Computed values

With r2SCAN+U, we obtain for La2Cu2O5 (C2/c) (temperature: 300) a four-phonon contribution to the total scattering rate of heat-carrying phonons at 300 K (BTE, r2SCAN+U) of 13.6 % and a thermal-conductivity-weighted median phonon mean free path Λ50 at 300 K (Boltzmann transport, r2SCAN with Hubbard U) of 12.5 nm.
With r2SCAN+U, we obtain for O4 Pt1 V1 (No. 109) (temperature: 300, grain: 50) a four-phonon contribution to the total scattering rate of heat-carrying phonons at 300 K (BTE, r2SCAN+U) of 3.8 %, a thermal-conductivity-weighted median phonon mean free path Λ50 at 300 K (Boltzmann transport, r2SCAN with Hubbard U) of 97.1 nm and a normalised phonon thermal conductivity κph/κph,bulk at grain size d = 50 nm and T = 300 K (r2SCAN+U) of 37 %.
With r2SCAN+U, we obtain for Mg1 Ni1 O2 (No. 166) (temperature: 300, grain: 20) a four-phonon contribution to the total scattering rate of heat-carrying phonons at 300 K (BTE, r2SCAN+U) of 6.0 % and a thermal-conductivity-weighted median phonon mean free path Λ50 at 300 K (Boltzmann transport, r2SCAN with Hubbard U) of 47.0 nm.
Calculations on lime (CaO) with r2SCAN+U yield a four-phonon contribution to the total scattering rate of heat-carrying phonons at 300 K (BTE, r2SCAN+U) of 10.3 %.
With r2SCAN+U, we obtain for Zn3MoO4 (P42/mmc) (temperature: 300) a four-phonon contribution to the total scattering rate of heat-carrying phonons at 300 K (BTE, r2SCAN+U) of 11.9 %, a thermal-conductivity-weighted median phonon mean free path Λ50 at 300 K (Boltzmann transport, r2SCAN with Hubbard U) of 57.7 nm and an enhancement of lattice thermal conductivity by isotopic purification at 300 K (r2SCAN+U) of 9.5 %.